Computed values

## GaPdLi2 (space group F-43m, #216)
r2SCAN+rVV10 results
crystal density: 5.78 g cm⁻³
formation energy with respect to competing phases: -22 meV per atom
cohesive energy E_c: 3.20 eV/atom
DOS at the Fermi level: 0.34 per eV per atom

## NiTi2Si6 (space group Cmmm, #65)
r2SCAN meta-GGA results
crystal density: 4.32 g cm⁻³
formation energy with respect to competing phases: 13 meV per atom
cohesive energy E_c: 5.14 eV/atom
DOS at the Fermi level: 0.22 per eV per atom

## Na2BaMgV2O8 (space group P-3)
r2SCAN meta-GGA results
crystal density: 3.90 g cm⁻³
formation energy with respect to competing phases: -33 meV per atom
cohesive energy E_c: 5.50 eV/atom

## Be2Ir3Lu (space group P6/mmm, #191)
DFT (PBE) results
crystal density: 14.81 g cm⁻³
formation energy with respect to competing phases: 33 meV per atom
cohesive energy E_c: 6.24 eV/atom
DOS at the Fermi level: 0.63 per eV per atom